Simulation summary

Calculations on ordered Zn₀.₅Hg₀.₅As₂ (F222) with DFT-r2SCAN yield a DOS within ~0.4 eV of EF of 0.099 states/eV per atom. With DFT-r2SCAN, we obtain for CsO₃SbSr (P2₁3) (temperature: 300) a lattice thermal conductivity along the most conductive direction at 300 K (BTE, r2SCAN) of 0.50 W/m·K, a mean κ_lat at 300 K with no phonon–isotope scattering (r2SCAN phonon BTE) of 0.50 W/m·K, a fractional four-phonon contribution to the inverse lifetime of heat-carrying phonons at 300 K from Boltzmann transport theory at the r2SCAN level of 16.4 %, a phonon mean-free-path at a normalised accumulated thermal conductivity of 0.5 at 300 K (Peierls–Boltzmann equation, r²SCAN) of 6.9 nm, a lattice thermal conductivity along the a axis at 300 K from the Boltzmann transport equation with r2SCAN of 0.50 W/m·K and a κL along b at 300 K (r2SCAN, phonon BTE) of 0.50 W/m·K. With DFT-r2SCAN, we obtain for Dy₁₅O₂₅Tl (P1) an energy gain upon hole self-trapping of 1.14 eV and a depth of the in-gap state of the self-trapped hole of 2.51 eV. With r2SCAN+rVV10 with HSE06 band edges, we obtain for F on Te's site in BiInTeS2 (P21/m) a (-1/+1) thermodynamic transition level above the valence band edge of 1.19 eV and a (-1/+1) thermodynamic transition level below the conduction band edge of 0.42 eV. Calculations on B₂CaS₄ (R3̄) with DFT-r2SCAN yield an enthalpy of formation of -1.02 eV atom⁻¹. Calculations on Mn2Ti3Sb(PO4)6 (R3) with r2SCAN+U yield an electron density-of-states effective mass of 26 m_e, an effective density of states at the conduction band edge at 300 K of 3.4e+21 per cm³, an energy offset of the next same-spin conduction band of 0.08 eV, an exchange splitting between the conduction band minima of the two spin channels of 0.01 eV, a m*_DOS,h of 16 m_e and an effective density of states for holes at T = 300 K of 1.6e+21 per cm³. Calculations on AsInMgSe (Pmm2) with DFT-HSE06 yield a volume per atom of 27.6 Å^3/atom. Calculations on Zr2FePdSb2 (I-42d) with DFT-r2SCAN yield an energy above the ground-state hull of 0.0 meV atom⁻¹, a cohesion energy of 4.93 eV atom⁻¹, a density of 8.12 g/cc and a DFT+SOC formation energy of -0.720 eV atom⁻¹.